First-principles data

Ba<sub>2</sub>RuH<sub>6</sub> [Fm-3m] / DFT (PBEsol) / volume of the conventional unit cell: 498.2 Å³ / number of atoms in the cell: 36 / volume per atom: 13.84 Å³
MgRu<sub>2</sub>Sb [Fm-3m] / r2SCAN meta-GGA / volume of the conventional unit cell: 244.3 Å³ / number of atoms in the cell: 16
Ba<sub>2</sub>Sm<sub>2</sub>MnFe<sub>3</sub>O<sub>11</sub> [P1] / r2SCAN meta-GGA / volume of the conventional unit cell (Z = 2): 480.3 Å³ / volume per atom: 12.64 Å³
AlTaNi<sub>2</sub> [P4/mmm] / mBEEF / volume of the conventional unit cell: 50.43 Å³ / number of atoms in the cell: 4 / volume per atom: 12.61 Å³
Sr<sub>5</sub>Nb<sub>4</sub>O<sub>15</sub> [P-3c1] / r2SCAN+rVV10 / volume of the conventional unit cell: 632.2 Å³ / number of atoms in the cell: 48
NiPtGe [F-43m] / SCAN / volume of the conventional unit cell (12 atoms): 175.0 Å³ / volume per atom: 14.59 Å³
Mn<sub>2</sub>PtNi<sub>5</sub> [P4/mmm] / r2SCAN meta-GGA / volume of the conventional unit cell (Z = 1): 95.18 Å³
Ti<sub>3</sub>Te<sub>7</sub> [C2/m] / r2SCAN+rVV10 / volume of the conventional unit cell: 2234 Å³ / number of atoms in the cell: 80